Calculated properties

r²SCAN and r²SCAN+rVV10 run on plumboselite (Pb3O2(SeO3)) finished: maximum polar LO phonon wavenumber = 795 cm^-1
DFT-r2SCAN run on SrGe(BO3)2 (space group No. 148) finished: maximum polar LO phonon wavenumber = 1405 cm^-1
r²SCAN and r²SCAN+rVV10 run on As2S5 (space group C2/c) finished: maximum polar LO phonon wavenumber = 539 cm^-1
DFT-r2SCAN run on BaTb2PdO5 (space group No. 127) finished: maximum polar LO phonon wavenumber = 707 cm^-1
DFT-r2SCAN run on Ba2Mg2CuP3 (space group P63/mmc) finished: maximum polar LO phonon wavenumber = 368 cm^-1
r²SCAN and HSE06 run on Gd2SiO5 (space group C2/c) finished: maximum polar LO phonon wavenumber = 1046 cm^-1